Calculated properties

compound  symmetry  method  remark  result
SrPtZnGa2  I-4m2  r2SCAN  -  energy above hull 70 meV/atom; cohesive energy 3.55 eV/atom; states at Fermi level 0.46 per eV per atom; unenhanced Sommerfeld coefficient 5.50 mJ/(mol K²); density 8.09 g/cm³; formation energy with spin-orbit coupling -0.617 eV/atom
orthorhombic MgNi14Cu  Amm2  r2SCAN  -  energy above hull 59 meV/atom; cohesive energy 4.39 eV/atom; states at Fermi level 1.03 per eV per atom; unenhanced Sommerfeld coefficient 38.7 mJ/(mol K²); density 8.68 g/cm³
tetragonal Co2Pt8ZnCd  I4/mmm  PBEsol+DMFT  -  electronic heat capacity coefficient γ 187.9 mJ/(mol K²)
CaRhN  P4/mmm  PBEsol+DMFT  -  electronic heat capacity coefficient γ 4.401 mJ/(mol K²)
orthorhombic RhPtGe2  Pmn2_1  r2SCAN  -  energy above hull 0.0 meV/atom; cohesive energy 5.29 eV/atom; states at Fermi level 0.14 per eV per atom; unenhanced Sommerfeld coefficient 1.32 mJ/(mol K²); density 11.7 g/cm³; formation energy with spin-orbit coupling -0.552 eV/atom
cubic LuNi4Ge  F-43m  PBEsol+DMFT  -  electronic heat capacity coefficient γ 14.022 mJ/(mol K²)
trigonal Ga3As2Sb  P3m1  PET-OMAD-S (machine-learned potential)  -  entropy at 298.15 K 213.48 J/(mol K)
monoclinic CoNi4Be8  P2/m  r²SCAN, harmonic, at constant volume  -  harmonic heat capacity at 298 K by r2SCAN 242 J/(mol K)
a-B0.59H0.41 (mass density 1.820 g cm⁻³)  -  r²SCAN+rVV10  a learned potential made the glass; the glass is under strong stress  vibrational entropy at 300 K 0.624 k_B per atom; zero-point energy 188 meV/atom
tetragonal ScFeCo2C  P4/mmm  r2SCAN  -  energy above hull 224 meV/atom; cohesive energy 5.27 eV/atom; states at Fermi level 0.37 per eV per atom; unenhanced Sommerfeld coefficient 4.40 mJ/(mol K²); density 6.80 g/cm³
tetragonal TiRhIrGe  I-4m2  r2SCAN  -  energy above hull 20 meV/atom; cohesive energy 6.05 eV/atom; states at Fermi level 0.18 per eV per atom; unenhanced Sommerfeld coefficient 1.72 mJ/(mol K²); density 12.13 g/cm³; formation energy with spin-orbit coupling -0.760 eV/atom
monoclinic Na2BiNi2O6  C2/m  r²SCAN+U  -  states at Fermi level 0.22 per eV per atom; unenhanced Sommerfeld coefficient 5.7 mJ/(mol K²); density 5.79 g/cm³; formation energy with spin-orbit coupling -1.281 eV/atom